DFT results

According to r²SCAN, ZnCuNb2 [P4/mmm, #123] has an absorption of a small sphere in water (400 to 700 nm) of 12 μm²/μm³ and an absorption of a small sphere in water (700 to 1350 nm) of 5.8 μm²/μm³.
At the r²SCAN level, GaAgSc [P6_3/mmc, #194] shows an absorption of a small sphere in water (400 to 700 nm) of 20 μm²/μm³ and an absorption of a small sphere in water (700 to 1350 nm) of 5.7 μm²/μm³.